At the PET-OMAD-S (machine-learned potential) level, monoclinic Ca2Sn3O8 (space group C2/m) shows a unit cell volume (26 atoms) of 359.4 Å³. According to SevenNet-l3i5 (machine-learned potential), UOS (space group P4/nmm) has a unit cell volume of 97.13 Å³ and a number of formula units Z of 2.